Computed values

compound	symmetry	case	theory	remark	result	measured
Ag-Ga-Al compound Ag6Ga2Al	#2	-	r²SCAN	-	mean Bader charge (Ag) -0.19 e; mean Bader charge (Ga) 0.06 e; mean Bader charge (Al) 1.01 e	-
Ti-Tl compound TiTl2	#12	-	optB86b-vdW	-	density 10.98 g/cm³; energy above competing phases 366 meV/atom; states at Fermi level 0.59 per eV per atom	-
CuInSSe	#25	temperature: 300	r²SCAN	-	lattice thermal conductivity along c at 300 K by the Boltzmann equation in r2SCAN 6.72 W/(m K)	-
titanium copper silicide TiCuSi	#62	(0 0 1) slab, terminated by Ti over Si	r²SCAN	-	tensile surface stress averaged over directions 3.4 N/m	-
iron gallium chloride Fe2GaCl8	#8	-	r2SCAN + spin-orbit coupling	-	magnetic anisotropy constant 0.14 MJ/m³; magnetic anisotropy energy 0.12 meV per magnetic atom; magnetic anisotropy field 0.94 T; magnetic hardness parameter 1.12; bound on the energy product 28 kJ/m³; spin magnetisation 0.38 T	-
SnO	Pca21	-	r2SCAN+rVV10	-	density 5.880 g/cm³; mean distance to the nearest neighbour 2.102 Å; lattice constant a 5.343 Å; lattice constant b 5.618 Å; lattice constant c 5.069 Å; mean distance from Sn to its 3 nearest neighbours 2.112 Å	SnO (tetragonal, P4/nmm): density 6.446 g/cm³ (273 K)
amorphous Hf12Nb9.7Y9.7Si2O66.7	-	-	r2SCAN+rVV10	a learned potential made the glass; this method failed its lab check; its conductivities tend to be low	Allen-Feldman thermal conductivity (100 K) 0.405 W/(m K); Allen-Feldman thermal conductivity (150 K) 0.563 W/(m K); Allen-Feldman thermal conductivity (200 K) 0.677 W/(m K); Allen-Feldman thermal conductivity (250 K) 0.760 W/(m K); Allen-Feldman thermal conductivity (400 K) 0.892 W/(m K); Allen-Feldman thermal conductivity (500 K) 0.933 W/(m K)	-
AuGeTe	P3m1	-	r²SCAN	-	states at Fermi level with spin-orbit coupling 0.41 per eV per atom	-